First-principles data

r²SCAN gives Mg2Ir2Zn3 (C2/m, no. 12) a plasma frequency of 4.29 eV, a rms Fermi velocity of 6.65 ×10⁵ m/s, a resistivity times mean free path of 18.5 ×10⁻¹⁶ Ω m², a lowest plasma frequency of 3.88 eV, a highest plasma frequency of 4.89 eV and a resistivity times mean free path along best axis of 14.3 ×10⁻¹⁶ Ω m².

r²SCAN gives Ca2PtIn (P4/mmm, no. 123) a plasma frequency of 5.79 eV, a rms Fermi velocity of 8.30 ×10⁵ m/s, a resistivity times mean free path of 12.7 ×10⁻¹⁶ Ω m², a lowest plasma frequency of 5.62 eV, a highest plasma frequency of 6.12 eV and a resistivity times mean free path along best axis of 10.3 ×10⁻¹⁶ Ω m².

r2SCAN+rVV10 predicts that Ca6P3F (Cmc21, no. 36) has a plasma frequency of 1.53 eV, a rms Fermi velocity of 2.70 ×10⁵ m/s, a resistivity times mean free path of 59.4 ×10⁻¹⁶ Ω m², a lowest plasma frequency of 1.19 eV, a highest plasma frequency of 1.93 eV and a resistivity times mean free path along best axis of 36.5 ×10⁻¹⁶ Ω m².

r²SCAN predicts that Ta2NbAl2 (P4/mbm) has a plasma frequency of 3.69 eV, a rms Fermi velocity of 5.38 ×10⁵ m/s, a resistivity times mean free path of 20.1 ×10⁻¹⁶ Ω m², a lowest plasma frequency of 2.93 eV, a highest plasma frequency of 4.87 eV and a resistivity times mean free path along best axis of 11.5 ×10⁻¹⁶ Ω m².

r²SCAN gives Sc3PdPt2Ga3 (P-62m, no. 189) a plasma frequency of 3.95 eV, a rms Fermi velocity of 4.15 ×10⁵ m/s, a resistivity times mean free path of 14.6 ×10⁻¹⁶ Ω m², a lowest plasma frequency of 3.18 eV, a highest plasma frequency of 5.14 eV and a resistivity times mean free path along best axis of 8.43 ×10⁻¹⁶ Ω m².

r²SCAN gives Sr2PtGa3 (P63/mmc, no. 194) a plasma frequency of 3.61 eV, a rms Fermi velocity of 5.90 ×10⁵ m/s, a resistivity times mean free path of 23.0 ×10⁻¹⁶ Ω m², a lowest plasma frequency of 3.11 eV, a highest plasma frequency of 3.84 eV and a resistivity times mean free path along best axis of 20.8 ×10⁻¹⁶ Ω m².

r²SCAN predicts that Mg6CuAg (I4/mmm, no. 139) has a plasma frequency of 7.09 eV, a rms Fermi velocity of 11.4 ×10⁵ m/s, a resistivity times mean free path of 11.7 ×10⁻¹⁶ Ω m², a lowest plasma frequency of 6.64 eV, a highest plasma frequency of 7.30 eV and a resistivity times mean free path along best axis of 11.1 ×10⁻¹⁶ Ω m².

r²SCAN gives Sc4Ru3Pt (R-3m, no. 166) a plasma frequency of 6.15 eV, a rms Fermi velocity of 7.14 ×10⁵ m/s, a resistivity times mean free path of 9.76 ×10⁻¹⁶ Ω m², a lowest plasma frequency of 6.06 eV, a highest plasma frequency of 6.19 eV and a resistivity times mean free path along best axis of 9.65 ×10⁻¹⁶ Ω m².

r2SCAN+rVV10 predicts that La4Y3MgTe8 (R-3m, no. 166) has a plasma frequency of 3.63 eV, a rms Fermi velocity of 5.03 ×10⁵ m/s, a resistivity times mean free path of 20.5 ×10⁻¹⁶ Ω m², a lowest plasma frequency of 3.54 eV, a highest plasma frequency of 3.80 eV and a resistivity times mean free path along best axis of 18.9 ×10⁻¹⁶ Ω m².

r²SCAN gives Hf4Zn3Ga (Pmm2) a plasma frequency of 4.42 eV, a rms Fermi velocity of 4.52 ×10⁵ m/s, a resistivity times mean free path of 12.1 ×10⁻¹⁶ Ω m², a lowest plasma frequency of 2.83 eV, a highest plasma frequency of 5.88 eV and a resistivity times mean free path along best axis of 7.11 ×10⁻¹⁶ Ω m².

r²SCAN predicts that CoRuP (Pnma, no. 62) has a plasma frequency of 2.85 eV, a rms Fermi velocity of 2.65 ×10⁵ m/s, a resistivity times mean free path of 19.9 ×10⁻¹⁶ Ω m², a lowest plasma frequency of 2.56 eV, a highest plasma frequency of 3.17 eV and a resistivity times mean free path along best axis of 17.2 ×10⁻¹⁶ Ω m².

r²SCAN gives Mg3HfRh4 (P4/mmm) a plasma frequency of 5.22 eV, a rms Fermi velocity of 6.72 ×10⁵ m/s, a resistivity times mean free path of 12.5 ×10⁻¹⁶ Ω m², a lowest plasma frequency of 5.11 eV, a highest plasma frequency of 5.28 eV and a resistivity times mean free path along best axis of 12.1 ×10⁻¹⁶ Ω m².

r²SCAN gives Pd4PtSb2 (P4/mmm, no. 123) a plasma frequency of 4.82 eV, a rms Fermi velocity of 5.40 ×10⁵ m/s, a resistivity times mean free path of 12.9 ×10⁻¹⁶ Ω m², a lowest plasma frequency of 4.75 eV, a highest plasma frequency of 4.96 eV and a resistivity times mean free path along best axis of 12.9 ×10⁻¹⁶ Ω m².

r²SCAN gives Rh5Zn4Sn (P4/mmm, no. 123) a plasma frequency of 5.17 eV, a rms Fermi velocity of 7.01 ×10⁵ m/s, a resistivity times mean free path of 13.3 ×10⁻¹⁶ Ω m², a lowest plasma frequency of 3.94 eV, a highest plasma frequency of 5.69 eV and a resistivity times mean free path along best axis of 10.8 ×10⁻¹⁶ Ω m².

r2SCAN+U predicts that NiRhCm2O6 (P21/c, no. 14) has a plasma frequency of 0.97 eV, a rms Fermi velocity of 0.94 ×10⁵ m/s, a resistivity times mean free path of 54.2 ×10⁻¹⁶ Ω m², a lowest plasma frequency of 0.87 eV, a highest plasma frequency of 1.02 eV and a resistivity times mean free path along best axis of 46.5 ×10⁻¹⁶ Ω m².

r²SCAN predicts that Ca2Rh6B (Fm-3m) has a plasma frequency of 4.98 eV, a rms Fermi velocity of 4.73 ×10⁵ m/s and a resistivity times mean free path of 9.67 ×10⁻¹⁶ Ω m².

r²SCAN gives MgNiGe (Pnma, no. 62) a plasma frequency of 4.56 eV, a rms Fermi velocity of 5.55 ×10⁵ m/s, a resistivity times mean free path of 14.2 ×10⁻¹⁶ Ω m², a lowest plasma frequency of 3.40 eV, a highest plasma frequency of 5.57 eV and a resistivity times mean free path along best axis of 9.92 ×10⁻¹⁶ Ω m².

r2SCAN+U gives Ba2CeFeO6 (Fm-3m) a plasma frequency of 2.15 eV, a rms Fermi velocity of 3.47 ×10⁵ m/s, a resistivity times mean free path of 37.9 ×10⁻¹⁶ Ω m² and a spin polarisation of current of 100 %.

r²SCAN predicts that Ba3ScTe2O9 (P-3m1, no. 164) has a plasma frequency of 2.02 eV, a rms Fermi velocity of 4.46 ×10⁵ m/s, a resistivity times mean free path of 54.5 ×10⁻¹⁶ Ω m², a lowest plasma frequency of 1.23 eV, a highest plasma frequency of 2.31 eV and a resistivity times mean free path along best axis of 42.2 ×10⁻¹⁶ Ω m².

r²SCAN gives Sc2MgAg (P4/mmm, no. 123) a plasma frequency of 4.06 eV, a rms Fermi velocity of 4.06 ×10⁵ m/s, a resistivity times mean free path of 12.9 ×10⁻¹⁶ Ω m², a lowest plasma frequency of 3.44 eV, a highest plasma frequency of 4.34 eV and a resistivity times mean free path along best axis of 11.0 ×10⁻¹⁶ Ω m².

r²SCAN gives FeAl3Si2 (Pbcn) a plasma frequency of 2.73 eV, a rms Fermi velocity of 3.68 ×10⁵ m/s, a resistivity times mean free path of 26.4 ×10⁻¹⁶ Ω m², a lowest plasma frequency of 2.11 eV, a highest plasma frequency of 3.61 eV and a resistivity times mean free path along best axis of 16.7 ×10⁻¹⁶ Ω m².

r²SCAN gives Ti6Al2Ge (P-62m) a plasma frequency of 2.46 eV, a rms Fermi velocity of 2.20 ×10⁵ m/s, a resistivity times mean free path of 19.9 ×10⁻¹⁶ Ω m², a lowest plasma frequency of 1.38 eV, a highest plasma frequency of 3.79 eV and a resistivity times mean free path along best axis of 8.86 ×10⁻¹⁶ Ω m².

r²SCAN predicts that V2CrB2 (P4/mbm, no. 127) has a plasma frequency of 2.99 eV, a rms Fermi velocity of 3.41 ×10⁵ m/s, a resistivity times mean free path of 20.5 ×10⁻¹⁶ Ω m², a lowest plasma frequency of 2.93 eV, a highest plasma frequency of 3.11 eV and a resistivity times mean free path along best axis of 18.9 ×10⁻¹⁶ Ω m².

r²SCAN gives SrIn4 (C2/m, no. 12) a plasma frequency of 3.87 eV, a rms Fermi velocity of 7.24 ×10⁵ m/s, a resistivity times mean free path of 25.4 ×10⁻¹⁶ Ω m², a lowest plasma frequency of 2.75 eV, a highest plasma frequency of 4.43 eV and a resistivity times mean free path along best axis of 19.6 ×10⁻¹⁶ Ω m².

r²SCAN gives Ba2Pd4ZnGe3 (P-4m2, no. 115) a plasma frequency of 4.08 eV, a rms Fermi velocity of 4.85 ×10⁵ m/s, a resistivity times mean free path of 15.7 ×10⁻¹⁶ Ω m², a lowest plasma frequency of 3.01 eV, a highest plasma frequency of 4.53 eV and a resistivity times mean free path along best axis of 12.6 ×10⁻¹⁶ Ω m².

r²SCAN gives Ta6Mo5Pd (Immm, no. 71) a plasma frequency of 4.38 eV, a rms Fermi velocity of 5.27 ×10⁵ m/s, a resistivity times mean free path of 14.4 ×10⁻¹⁶ Ω m², a lowest plasma frequency of 4.11 eV, a highest plasma frequency of 4.84 eV and a resistivity times mean free path along best axis of 12.4 ×10⁻¹⁶ Ω m².

r²SCAN predicts that ZrCuAl (Imm2, no. 44) has a plasma frequency of 3.62 eV, a rms Fermi velocity of 3.87 ×10⁵ m/s, a resistivity times mean free path of 15.1 ×10⁻¹⁶ Ω m², a lowest plasma frequency of 2.85 eV, a highest plasma frequency of 4.18 eV and a resistivity times mean free path along best axis of 11.2 ×10⁻¹⁶ Ω m².

r²SCAN gives V6GaSn (Pm-3, no. 200) a plasma frequency of 1.99 eV, a rms Fermi velocity of 1.58 ×10⁵ m/s and a resistivity times mean free path of 21.4 ×10⁻¹⁶ Ω m².

r²SCAN gives Ba2Pt2Zn (Immm, no. 71) a plasma frequency of 4.08 eV, a rms Fermi velocity of 5.19 ×10⁵ m/s, a resistivity times mean free path of 16.7 ×10⁻¹⁶ Ω m², a lowest plasma frequency of 2.93 eV, a highest plasma frequency of 4.94 eV and a resistivity times mean free path along best axis of 11.7 ×10⁻¹⁶ Ω m².

r²SCAN predicts that Nb3MnB7 (Cmcm, no. 63) has a plasma frequency of 2.95 eV, a rms Fermi velocity of 3.32 ×10⁵ m/s, a resistivity times mean free path of 20.4 ×10⁻¹⁶ Ω m², a lowest plasma frequency of 2.46 eV, a highest plasma frequency of 3.52 eV and a resistivity times mean free path along best axis of 14.2 ×10⁻¹⁶ Ω m².

r²SCAN gives La2PdAu3Si4 (P-4m2, no. 115) a plasma frequency of 4.15 eV, a rms Fermi velocity of 5.39 ×10⁵ m/s, a resistivity times mean free path of 17.1 ×10⁻¹⁶ Ω m², a lowest plasma frequency of 2.89 eV, a highest plasma frequency of 4.65 eV and a resistivity times mean free path along best axis of 13.9 ×10⁻¹⁶ Ω m².

r²SCAN gives BaAu11 (I41/amd, no. 141) a plasma frequency of 4.36 eV, a rms Fermi velocity of 7.32 ×10⁵ m/s, a resistivity times mean free path of 20.0 ×10⁻¹⁶ Ω m², a lowest plasma frequency of 3.94 eV, a highest plasma frequency of 5.11 eV and a resistivity times mean free path along best axis of 15.1 ×10⁻¹⁶ Ω m².